compound	symmetry	case	functional	remark	result
Cu5Rh3	R-3m, No. 166	neutral rhodium on the copper site (site 3 of 3), supercell size: 32 atoms	r²SCAN	-	average nearest-neighbor outward relaxation at the defect site 0.018 Å; maximum atomic displacement in the host lattice 0.029 Å
MgLa2S4	Pnma, No. 62	temperature: 300 K	r2SCAN+rVV10	-	frequency ω at which the normalized cumulative κL reaches 50% 33 cm^-1; frequency ω at which the normalized cumulative κL reaches 90% 99 cm^-1
AgCuTi4	P4/mmm, No. 123	-	r²SCAN	-	density of states within about 0.2 eV of the Fermi energy 0.556 states/eV per atom; directionally averaged bare plasma frequency 3.023 eV; intraband plasma energy for polarisation parallel to the basal plane 3.180 eV; Drude ħω_p (c-axis component) 2.682 eV; direction-averaged ρλ 18.24 10⁻¹⁶ Ω m²; product of resistivity and electron mean free path in the ab plane 16.32 10⁻¹⁶ Ω m²
Sn5Te6	R-3m	-	r²SCAN	-	⟨v_F²⟩^(1/2) 0.46 ×10⁶ m/s; logarithmic moment ωln of the Eliashberg function 7.2 meV; coupling-weighted RMS phonon energy 9.0 meV; λ⟨ω²⟩ 43 meV²; energy below which phonons contribute 50% of the EPC constant λ 7.5 meV; energy of the highest-frequency phonon mode 20 meV
ordered BaFe2As0.5P1.5	Amm2, No. 38	-	r²SCAN	-	AFM ordering temperature (TN) 1020 K; MFA critical temperature Tc 1600 K; paramagnetic Curie–Weiss temperature -1310 K; magnon bandwidth 335 meV; spin-wave velocity vsw (maximum) 120 km/s
Al7N2As5	Cm	Si substituting for Al (site 4 of 4), 1 in 14	HSE06	-	calculated largest energy gap near the Fermi level 0.266 eV; calculated gap between the highest occupied and lowest unoccupied levels 0.000 eV
ordered LiBa0.5Sr0.5P	P-3m1, No. 164	-	PBEsol	-	enthalpy of formation -0.98 eV atom⁻¹
β1-Ni3Si	-	shear strain of +2.25% between the [110] and [001] directions	HSE12s	without LO-TO splitting	highest Γ-point phonon frequency 340 cm^-1
CrZnNaF6	P-31c, No. 163	-	r2SCAN+U	-	300 K effective density of valence-band states NV 2.7e+21 cm^-3; VB1–VB2 splitting in the spin channel of the VBM 0.00 eV; separation of the valence-band edges of the two spin channels 1.41 eV
ordered In0.75Al0.25As0.75Sb0.25	Pmm2, No. 25	at p = 1.5 GPa	LDA	-	average volume per atom 26.9 Å³ per atom
PtPdNi2	Cmmm, No. 65	-	r2SCAN + SOC	-	m_orb(Pd) for M ∥ a 0.035 μ_B; Ni orbital moment for magnetization along the b axis 0.063 μ_B
LiBiMnF6	P-31c	-	r2SCAN+U	-	effective hole mass parallel to the ab plane 5.2 m₀
ZnCuSrBa	R3m, No. 160	lattice fixed to that of BaSrPtZn	r²SCAN	doubtful	Fermi velocity averaged over the Fermi surface 3.835 10⁵ m/s
C11H13N5O6	P-1, No. 2	-	r2SCAN+rVV10	-	per-atom electron population of the occupied C(2p) states 2.7; C 2p-band center vs. VBM (occupied states) -5.40 eV; per-atom electron population of the occupied H(1s) states 0.6; H 1s-band center vs. VBM (occupied states) -6.50 eV; per-atom electron population of the occupied O(2p) states 4.5; O 2p-band center vs. VBM (occupied states) -3.32 eV
ReBa2H7	Fmm2, No. 42	-	r²SCAN	-	net magnetic moment μ 0.00 Bohr magnetons per atom
ThCaRb2O4	P2/m, No. 10	-	r²SCAN	-	electron density-of-states effective mass 0.73 m₀; Nc at 300 K 1.6e+19 cm^-3; energy offset of the second conduction band from the first 0.16 eV; effective mass (holes) 1.8 m₀; valence-band density-of-states effective mass 2.3 m₀; 300 K effective density of valence-band states NV 8.9e+19 cm^-3